First-principles data

DFT-HSE06 gives TiCaN2 (I41/amd) a unit cell volume of 185.4 Å³ and a number of atoms in the cell of 16.
rev-vdW-DF2 gives AlSb (F-43m) a volume of the conventional unit cell of 237.8 Å³ and a number of formula units Z of 4.
DFT-r2SCAN gives WSi (P4/nmm) a cell volume V (Z = 2) of 55.97 Å³.
r2SCAN+D3(BJ) predicts that RhLiF4 (Cmmm) has a unit cell volume (12 atoms) of 131.4 Å³.
DFT-r2SCAN predicts that GaCo2Mg (P4/mmm) has a unit cell volume (Z = 1) of 51.32 Å³ and a volume per atom of 12.83 Å³.
DFT-HSE06 gives AcLiSiO4 (I-4) a unit-cell volume (14 atoms) of 184.8 Å³.
DFT-PBE predicts that CrBO3 (C2/m) has a volume of the unit cell of 352.4 Å³ and a number of atoms in the cell of 40.
r2SCAN+rVV10 gives Cu8GeS6 (Pmn21) a volume of the unit cell (30 atoms) of 465.6 Å³.
MACE-MPA-0 (machine-learned potential) predicts that LaCuIn (P63/mmc) has a conventional cell volume (Z = 2) of 147.3 Å³.
DFT-PBEsol predicts that Ir4Pt4CuNi5 (P-1) has a volume of the unit cell of 181.5 Å³ and a number of atoms in the cell of 14.
SCAN predicts that CuNiScMg (F-43m) has a volume of the conventional unit cell of 242.6 Å³ and a number of atoms in the cell of 16.
DFT-r2SCAN predicts that In2PdEu (Cmcm) has a unit cell volume (Z = 4) of 377.3 Å³ and a volume per atom of 23.58 Å³.